Computed values

Formula & Symmetry & Theory & Result \\
\hline
HfNiAl₄ & #63 & DFT (r2SCAN) & Ni NQCC (absolute value) 9.94 MHz; maximum nickel nuclear quadrupole resonance (NQR) frequency 5.58 MHz \\
C10H8N2O & P-1 & r²SCAN+rVV10 & formation energy from the elements -0.01 eV/atom \\